Calculated properties

Task: estimate the AMSET without the carriers' screening of phonons (r2SCAN's bands fitted to HSE06's, with spin-orbit coupling) result for GeInSe₃ (R-3) (temperature: 600, bands: hse06, carriers: electrons, doping: 19).
Answer: AMSET thermopower at n = 10¹⁹ cm⁻³ and T = 600 K -167 uV/K, AMSET power factor at 600 K and optimal electron doping 5.2 μW/(cm K²), maximum n-type power factor along the best axis at 600 K (AMSET) 6.2 μW/(cm K²), AMSET n-type PF_best/PF_worst at 600 K and the optimal doping for the best axis 2.0 and zT_max (n-type, 600 K, assumed κ_lat) 0.24

Q: What does GGA-PBEsol give for a Cu-on-Mn substitution in MgMnSn₄ (Fmmm) (1 of 4 replaced)?
A: The density of states N(E) averaged over approximately EF ± 0.4 eV is 0.463 states/eV per atom, the spin polarisation of the electronic states near the Fermi level is -6.94 %, the net magnetic moment of the simulation cell (spin only) is 0.337 Bohr magnetons and the largest on-site spin moment is 1.701 Bohr magnetons.

Q: What does r²SCAN give for Cu₃Mg₂Si (R-3m)?
A: The elastic modulus c11 is 213 GPa, the elastic modulus c12 is 59.3 GPa, the elastic modulus c13 is 55.3 GPa, the elastic modulus c33 is 236 GPa, the elastic modulus c44 is 66.0 GPa and the elastic modulus c14 is 10.1 GPa.

Q: What does r2SCAN+rVV10 give for tantalum disulphide (Ama2)?
A: The interlayer sliding barrier is 0.24 meV/Å^2 and the barrier height for layer gliding (at the higher-barrier gap where there are two) is 0.24 meV/Å^2.

Task: estimate the r²SCAN result for Y3Ni4In2 (C2/m).
Answer: DOS at the Fermi level 0.66 per eV per atom

Task: estimate the r2SCAN+rVV10 result for Cs₂O₃Po (P-3).
Answer: energy above the convex hull 0.0 meV per atom, cohesion energy 3.56 eV/atom, density 5.60 g/cm3 and ΔEf with SOC -1.393 eV/atom

Q: What does r²SCAN give for Sc3Te2Se (C2/m)?
A: The orbital-resolved DOS at EF for Sc 3d (eV⁻¹ per Sc atom) is 0.71, the orbital-resolved DOS at EF for Te 5s (eV⁻¹ per Te atom) is 0.005, the orbital-resolved DOS at EF for Te 5p (eV⁻¹ per Te atom) is 0.042 and the orbital-resolved DOS at EF for Se 4p (eV⁻¹ per Se atom) is 0.018.

Task: estimate the r²SCAN result for Ga₂MgRh₄Zn (P4/mmm).
Answer: lattice constant a 4.253 Å and cell parameter along the c axis 6.013 Å

Task: estimate the r2SCAN shifted to the HSE06 gap + spin-orbit coupling result for Bi2ZrO5 (Pnma).
Answer: long-wavelength index of refraction 2.61, high-frequency relative permittivity 6.80, index of refraction at 589 nm 2.80, optical birefringence (λ → ∞) 0.186, refractive-index anisotropy at 589 nm 0.235 and threshold energy for direct absorption of 1 per micrometer 2.66 eV

Q: What does HSE give for interstitial H in scheelite-type calcium selenate (remark: further charges may be stable)?
A: The (+/−) level relative to the valence band maximum is 3.42 eV and the (+/−) level's depth below the conduction band minimum is 2.36 eV.

Task: estimate the GGA-PBEsol result for Fe₂Mn₃Ni (C2/m) (fixed Fe₂Pd₃Ni cell).
Answer: lowest q = 0 optical phonon frequency ν_opt (minus sign if imaginary) 79.72 1/cm

Q: What does HSE06+D3 give for perfluoroethylene (P2₁/c) (at a pressure of 4 GPa)?
A: The computed direct gap Eg,dir is 6.912 eV.

Q: What does HSE06 + spin-orbit coupling give for holes in gallium sesquitelluride (Imm2)?
A: The absolute Seebeck coefficient S(T = 600 K) at doping level N = 1e+18 cm⁻³ is 596 uV/K, the absolute Seebeck coefficient S(T = 600 K) at doping level N = 1e+19 cm⁻³ is 398 uV/K, the absolute Seebeck coefficient S(T = 600 K) at doping level N = 1e+20 cm⁻³ is 204 uV/K and the absolute Seebeck coefficient S(T = 600 K) at doping level N = 1e+21 cm⁻³ is 45 uV/K.

Q: What does r²SCAN give for As₃Ca₂HfPt₇ (I-4m2)?
A: The size of the Hf NMR quadrupolar coupling CQ is 209 MHz and the highest-frequency Hf NQR line is 44.8 MHz.

Task: estimate the r²SCAN result for MoSi2-type PdTi₂ (I4/mmm).
Answer: combined compliance S11 + S12 (0 K) 6.56 1/TPa, 0 K compliance matrix element S13 -4.73 1/TPa and 0 K compliance matrix element S33 12.6 1/TPa

Q: What does r2SCAN+rVV10 give for NaZr3Te6 (P-3m1)?
A: The DOS at the Fermi level (SOC included) is 0.36 per eV per atom.